Formula; System; Method; Remark; Free-to-bound emission linewidth at 300 K (electron capture in charge state +2) [eV]
bytízite (Cu₃SbSe₃); antimony antisite on the copper site, Wyckoff position 4c at (0.21, 0.25, 0.05); r²SCAN with HSE06 band edges; further charges may be stable; 0.24